Calculated properties

monoclinic Sr3Ca7Ga4 (C2/m) | r²SCAN | total magnetic moment: 0.06 μB/formula unit
Ca3Ag4I10 (P-1) | r²SCAN | total magnetic moment per formula unit: 0.00 μB
triclinic Bi2AuPuO8 (P-1) | r²SCAN | magnetic moment per formula unit: 1.00 μB
TlSbS2 (Pm) | rev-vdW-DF2 | total spin moment per formula unit: 0.00 μB
YZr2Cu4Si4 (Immm) | GGA-PBE | total magnetic moment: 0.00 μB per formula unit
Mo3Zn2C (P4132) | r²SCAN | net magnetic moment: 0.00 μB per formula unit
orthorhombic MnPt2Ni5 (Cmmm) | DFT-LDA (remark: another spin order may be lower) | magnetic moment: 6.39 μB per formula unit
tetragonal AgCoNiF6 (P42nm) | PBE+U | magnetic moment: 0.00 μB per formula unit
orthorhombic Ti2Pt3Ag (Pmc21) | r²SCAN | net magnetic moment: 0.00 μB/formula unit
Magnéli phase V9O17 | LAK | net moment: 11.00 μB/formula unit
orthorhombic NaAgS (Fddd) | r²SCAN | total magnetic moment per formula unit: 0.00 μB
rhombohedral CdInAsS (R3m) | r2SCANh | net magnetic moment: 0.00 μB per formula unit
monoclinic Cs2FeO(PO4) (Cc) | r2SCAN+U | magnetic moment: 0.00 μB per formula unit
cubic MnPt2Al (Fm-3m) | DFT-LDA (remark: other calculations of this phase find no net moment) | total spin moment: 4.06 μB/formula unit
zircon-type lutetium orthovanadate (I41/amd) | r²SCAN | total spin moment: 0.00 μB/formula unit
orthorhombic Ta6MnFeIr8 (Immm) | OFR2 (remark: another spin order may be lower) | magnetic moment per formula unit: 3.47 μB
PbFCl-type NdSF | r²SCAN (remark: 4f moments left out) | magnetic moment: 0.00 μB/formula unit
trigonal Na2PdBr6 (P-31m) | r2SCAN+rVV10 | net moment: 0.00 μB/formula unit
cubic Zn3BeTe4 (P-43m) | r²SCAN | magnetic moment per formula unit: 0.00 μB
Na2AgP (Cmcm) | r2SCAN+rVV10 | net magnetic moment: 0.00 μB per formula unit
orthorhombic TiVO4 (Cmmm) | r²SCAN (remark: the magnetic order is undecided) | magnetic moment: 1.00 μB/formula unit
monoclinic Ni3IrGe4 (Pm) | r2SCAN+rVV10 | magnetic moment: 0.00 μB/formula unit
PbBiFeTiO6 (Imm2) | DFT-LDA (remark: other calculations of this phase find no net moment) | total spin moment: 5.0 μB per formula unit
ZrCoCuZn (F-43m) | DFT-LDA | net magnetic moment: 0.00 μB per formula unit
monoclinic Nb2TiVS5O3 (Cm) | optB86b-vdW+U (remark: another spin order may be lower) | magnetic moment: 2.06 μB per formula unit
monoclinic CuNi4O5 (C2/m) | r2SCAN+U+rVV10 | magnetic moment: 0.00 μB per formula unit
rhombohedral Li4Pu3ZrSe8 (R-3m) | r²SCAN | total spin moment per formula unit: 16.0 μB
tetragonal Mn2IrCo2PtAl2 (P-4m2) | WC | total magnetic moment: 9.01 μB/formula unit
monoclinic Ba3GaTiN4 (C2/c) | r²SCAN | net magnetisation per formula unit: 0.00 μ_B
orthorhombic CaEuAu2In4 (Amm2) | r²SCAN | magnetic moment: 0.00 μB per formula unit
monoclinic CuVO2F2 (P21/c) | PBE+U | total spin moment per formula unit: 0.00 μB
orthorhombic germanium disulfide (Ibam) | HSE06+D3 | magnetic moment: 0.00 μB per formula unit